DFT-r2SCAN run on BaSi2-type BaGe2 (100) surface finished: specific surface energy = 0.51 J m-2
r2SCAN+rVV10 run on stannite-type Cu2HgSnTe4 (001) surface, terminated by half a layer of Cu over 2 Te finished: specific surface energy = 0.42 J m-2